Computed values

Na2LuF6 in P1 by DFT-r2SCAN -> hole mass (at 11° from [10−1]) 29 m_e
AgSbOS in P21 by DFT-r2SCAN -> hole mass (along a) 0.41 m_e, hole mass (along b) 0.45 m_e
AuS₃SnTl in P2₁/m by r²SCAN+rVV10 -> hole mass (along b) 0.90 m_e, hole mass (at 7° from [10−1]) 1.7 m_e, hole mass (along [101]) 4.4 m_e
C₂₄H₁₈N₆O₂ in P1̄ by r²SCAN+rVV10 -> hole mass (at 21° from [1−10]) 1.9 m_e, hole mass (at 29° from [111]) 5.1 m_e, hole mass (at 8° from [11−1]) 11 m_e
AuNa₃O₂ in P4₂/mnm by DFT-r2SCAN -> hole mass (in the ab plane) 5.2 m_e, hole mass (along c) 6.0 m_e
CaMgSi in P4/nmm by DFT-r2SCAN -> hole mass (in the ab plane) 0.23 m_e, hole mass (along c) 21 m_e
Cl₆KMgMo in P3̄1c by r²SCAN+U+rVV10 -> hole mass (in the ab plane) 8.0 m_e, hole mass (along c) 14 m_e
CuLa₂O₆Ti in P2₁/c by DFT-r2SCAN -> hole mass (along a) 0.81 m_e, hole mass (along b) 0.98 m_e
C₆H₈N₂O₄ in P2₁/c by r²SCAN+rVV10 -> hole mass (at 21° from a) 3.7 m_e, hole mass (at 11° from [101]) 4.0 m_e, hole mass (along b) 19 m_e
Cu₂F₈Zn in P2₁/c by DFT-r2SCAN -> hole mass (along b) 1.7 m_e, hole mass (at 17° from a) 28 m_e
CaO₆SnY₂ in R3̄ by DFT-r2SCAN -> hole mass (in the ab plane) 1.8 m_e, hole mass (along c) 3.4 m_e
BEuNaO₃ in C2/m by DFT-r2SCAN -> hole mass (along a) 10 m_e, hole mass (along b) 16 m_e
AsHMgSr in P4/nmm by DFT-r2SCAN -> hole mass (in the ab plane) 2.0 m_e, hole mass (along c) 0.60 m_e
Ac₂BaH₈ in Immm by DFT-r2SCAN -> hole mass (along a) 0.38 m_e, hole mass (along c) 0.94 m_e, hole mass (along b) 1.7 m_e
LaO₁₂Y₇ in I2₁2₁2₁ by DFT-r2SCAN -> hole mass (along b) 3.3 m_e, hole mass (along a) 5.1 m_e, hole mass (along c) 6.7 m_e
C9H9Br2CuN2 in C2/m by r²SCAN+rVV10 -> hole mass (along b) 5.3 m_e